According to DFT (r2SCAN), Ca5C2Se (No. 8) has a unit cell volume of 466.6 Å³ and a number of atoms in the cell of 16.

According to r2SCAN+SOC, BaSr3Ni4Si4 (No. 107) has a cell volume of 587.3 Å³ and a number of formula units Z of 2.

At the PET-MAD-S 1.6 (machine-learned potential) level, NbW3Ru2C3 (P3m1) shows a cell volume of 112.4 Å³ and a number of atoms in the cell of 9.

According to AM05, cubic CsK2Sb has a unit cell volume of 649.2 Å³, a number of formula units Z of 4 and a volume per atom of 40.58 Å³.

At the DFT (r2SCAN) level, enargite Cu3AsS4 shows a cell volume V of 289.4 Å³ and a number of formula units Z of 2.

At the DFT (LDA) level, Zr2VC3 (No. 139) shows a conventional cell volume (12 atoms) of 134.8 Å³.

According to SevenNet-0 (machine-learned potential), MgCdZn3Se5 (No. 160) has a volume of the conventional unit cell (hexagonal axes) of 765.8 Å³, a number of formula units Z of 3 and a volume per atom of 25.52 Å³.

At the DFT (PBE) level, Al3GaO6 (No. 8) shows a volume of the conventional unit cell of 200.5 Å³ and a number of formula units Z of 2.

At the PET-MAD-S 1.6 (machine-learned potential) level, Ti8N5 (No. 115) shows a conventional cell volume of 149.9 Å³ and a number of atoms in the cell of 13.

According to PBE+D3(BJ), HfZrS4 (No. 10) has a unit cell volume of 129.9 Å³ and a number of formula units Z of 1.

At the r2SCAN+rVV10 level, Li6TlSn (No. 166) shows a unit cell volume (hexagonal axes) of 427.9 Å³ and a number of formula units Z of 3.

According to DFT (PBEsol), NbTa2C2 (No. 166) has a cell volume (hexagonal axes) of 188.8 Å³ and a number of atoms in the cell of 15.

According to DFT (r2SCAN), Zr6TcAs2 (No. 189) has a cell volume V of 179.5 Å³ and a number of atoms in the cell of 9.

According to rMS-RPBEl, Ti3Mo2 (R-3m) has a unit-cell volume (hexagonal axes) of 244.0 Å³ and a number of formula units Z of 3.

At the DFT (PBEsol) level, Li2CdGe (Fm-3m) shows a cell volume V of 256.9 Å³ and a number of formula units Z of 4.

According to PET-MAD-S 1.6 (machine-learned potential), Tl2BiSbTe4 (No. 12) has a volume of the conventional unit cell (Z = 2) of 559.4 Å³.